Calculated properties

Q: What does r2SCAN give for La2Pd3Ga (Fmmm, #69)?
A: The interband contribution to ε_2 at 3 eV is 12 and the interband contribution to ε_2 at 5 eV is 5.5.

Task: estimate the r2SCAN result for Ca2RhZn3Ge4 (P-4m2).
Answer: interband contribution to ε_2 at 3 eV 12 and interband contribution to ε_2 at 5 eV 8.3

Q: What does r2SCAN give for Eu3S4 (trieuropium tetrasulfide) (I-43d, #220)?
A: The interband contribution to ε_2 at 0.5 eV is 15, the interband contribution to ε_2 at 0.75 eV is 7.2, the interband contribution to ε_2 at 1 eV is 2.4, the interband contribution to ε_2 at 1.25 eV is 4.9, the interband contribution to ε_2 at 1.5 eV is 3.9 and the interband contribution to ε_2 at 2 eV is 1.0.

Task: estimate the r2SCAN result for SrAg2 (Imma, #74).
Answer: interband contribution to ε_2 at 3 eV 4.5 and interband contribution to ε_2 at 5 eV 3.7

Task: estimate the r2SCAN result for Mo2Al (P-3m1, #164).
Answer: interband contribution to ε_2 at 0.5 eV 30, interband contribution to ε_2 at 0.75 eV 18, interband contribution to ε_2 at 1 eV 18, interband contribution to ε_2 at 1.25 eV 22, interband contribution to ε_2 at 1.5 eV 19 and interband contribution to ε_2 at 2 eV 23

Task: estimate the r2SCAN result for BaAg6In4 (P-6, #174).
Answer: interband contribution to ε_2 at 3 eV 7.4 and interband contribution to ε_2 at 5 eV 3.5

Q: What does r2SCAN+rVV10 give for Ba7Bi2SbO2 (I4/mmm, #139)?
A: The interband contribution to ε_2 at 0.5 eV is 11, the interband contribution to ε_2 at 0.75 eV is 5.8, the interband contribution to ε_2 at 1 eV is 2.7, the interband contribution to ε_2 at 1.25 eV is 1.5, the interband contribution to ε_2 at 1.5 eV is 1.1 and the interband contribution to ε_2 at 2 eV is 4.6.

Task: estimate the r2SCAN result for Sm2Pt3Ge5 (Ibam, #72).
Answer: interband contribution to ε_2 at 3 eV 15 and interband contribution to ε_2 at 5 eV 8.2

Task: estimate the r2SCAN result for Y3AgAu2 (P4/mmm, #123).
Answer: interband contribution to ε_2 at 3 eV 6.2 and interband contribution to ε_2 at 5 eV 6.3

Q: What does r2SCAN give for Y3Pt2Au (P4/mmm, #123)?
A: The interband contribution to ε_2 at 0.5 eV is 55, the interband contribution to ε_2 at 0.75 eV is 22, the interband contribution to ε_2 at 1 eV is 11, the interband contribution to ε_2 at 1.25 eV is 7.7, the interband contribution to ε_2 at 1.5 eV is 7.3 and the interband contribution to ε_2 at 2 eV is 6.9.

Q: What does r2SCAN give for Sr2YRh4Sn3 (P-4m2)?
A: The interband contribution to ε_2 at 3 eV is 11 and the interband contribution to ε_2 at 5 eV is 4.7.

Q: What does r2SCAN give for Ti3CN2 (Immm, #71)?
A: The interband contribution to ε_2 at 0.5 eV is 35, the interband contribution to ε_2 at 0.75 eV is 19, the interband contribution to ε_2 at 1 eV is 8.3, the interband contribution to ε_2 at 1.25 eV is 3.9, the interband contribution to ε_2 at 1.5 eV is 2.8 and the interband contribution to ε_2 at 2 eV is 3.9.

Q: What does r2SCAN give for SrPtGa3 (I4mm, #107)?
A: The interband contribution to ε_2 at 0.5 eV is 40, the interband contribution to ε_2 at 0.75 eV is 32, the interband contribution to ε_2 at 1 eV is 28, the interband contribution to ε_2 at 1.25 eV is 42, the interband contribution to ε_2 at 1.5 eV is 35 and the interband contribution to ε_2 at 2 eV is 17.

Task: estimate the r2SCAN+rVV10 result for Ca2LaZn2Si2 (R-3m, #166).
Answer: interband contribution to ε_2 at 3 eV 8.9 and interband contribution to ε_2 at 5 eV 7.7

Task: estimate the r2SCAN result for CaAu2Ge2 (I4/mmm, #139).
Answer: interband contribution to ε_2 at 0.5 eV 22, interband contribution to ε_2 at 0.75 eV 19, interband contribution to ε_2 at 1 eV 15, interband contribution to ε_2 at 1.25 eV 9.1, interband contribution to ε_2 at 1.5 eV 7.8 and interband contribution to ε_2 at 2 eV 9.3

Q: What does r2SCAN give for Sc3AgZn8 (R3m, #160)?
A: The interband contribution to ε_2 at 0.5 eV is 105, the interband contribution to ε_2 at 0.75 eV is 63, the interband contribution to ε_2 at 1 eV is 51, the interband contribution to ε_2 at 1.25 eV is 34, the interband contribution to ε_2 at 1.5 eV is 27 and the interband contribution to ε_2 at 2 eV is 16.

Q: What does r2SCAN give for Mn2Pd4AlSn (R-3m, #166)?
A: The interband contribution to ε_2 at 3 eV is 8.0 and the interband contribution to ε_2 at 5 eV is 8.6.

Q: What does r2SCAN give for ZrAg2Au (I-4m2, #119)?
A: The interband contribution to ε_2 at 3 eV is 8.6 and the interband contribution to ε_2 at 5 eV is 9.6.

Q: What does r2SCAN+U give for Sr3Fe2RhO9 (P4/mmm, #123)?
A: The interband contribution to ε_2 at 3 eV is 7.1 and the interband contribution to ε_2 at 5 eV is 2.3.

Task: estimate the r2SCAN result for Ca2Ga2Al (C2/m, #12).
Answer: interband contribution to ε_2 at 3 eV 13 and interband contribution to ε_2 at 5 eV 4.9

Task: estimate the r2SCAN+rVV10 result for SbN2Te2 (C2/m, #12).
Answer: interband contribution to ε_2 at 0.5 eV 3.7, interband contribution to ε_2 at 0.75 eV 2.9, interband contribution to ε_2 at 1 eV 2.2, interband contribution to ε_2 at 1.25 eV 4.5, interband contribution to ε_2 at 1.5 eV 3.4 and interband contribution to ε_2 at 2 eV 2.2

Q: What does r2SCAN+U give for NaCu3Ru4O12 (Im-3)?
A: The interband contribution to ε_2 at 3 eV is 6.7 and the interband contribution to ε_2 at 5 eV is 6.6.

Q: What does r2SCAN give for YMgIn (P6_3/mmc, #194)?
A: The interband contribution to ε_2 at 3 eV is 15 and the interband contribution to ε_2 at 5 eV is 5.3.

Task: estimate the r2SCAN+rVV10 result for LaSe3 (Cmcm, #63).
Answer: interband contribution to ε_2 at 3 eV 2.4 and interband contribution to ε_2 at 5 eV 6.9